Calculated properties

- NbW4Cr (No. 123): DFT (r2SCAN) lightness (L*) 81, color coordinate a* -1, b* 1, chroma C* 1
- ScMgPtGa (No. 216): DFT (r2SCAN) lightness (L*) 71, color coordinate a* 8, b* 7, chroma C* 10
- CaBi(AsO4)2 (No. 82): DFT (r2SCAN) lightness (L*) 39, color coordinate a* -3, b* 1, chroma C* 3
- LaNiCuGa (No. 160): DFT (r2SCAN) lightness (L*) 78, color coordinate a* 4, b* 4, chroma C* 6
- Ni2Pd2Pt (No. 71): DFT (r2SCAN) lightness (L*) 86, color coordinate a* 1, b* 4, chroma C* 4
- Ca3Rh3Ge8 (C2/m): DFT (r2SCAN) lightness (L*) 79, color coordinate a* 0.00, b* 4, chroma C* 4
- LaMg8Ni4 (No. 139): DFT (r2SCAN) lightness (L*) 80, color coordinate a* 0.00, b* -6, chroma C* 6
- TaNbBeB (No. 38): DFT (r2SCAN) lightness (L*) 76, color coordinate a* 0.00, b* 4, chroma C* 4
- YHfPt2 (P21/m): DFT (r2SCAN) lightness (L*) 79, color coordinate a* -2, b* 13, chroma C* 13
- Sc4GeC2S (No. 187): DFT (r2SCAN) lightness (L*) 73, color coordinate a* -2, b* 8, chroma C* 8
- PdCuZn6 (C2/m): DFT (r2SCAN) lightness (L*) 85, color coordinate a* 3, b* 6, chroma C* 7
- Rh2GaAl (P4/mmm): DFT (r2SCAN) lightness (L*) 71, color coordinate a* 3, b* -3, chroma C* 4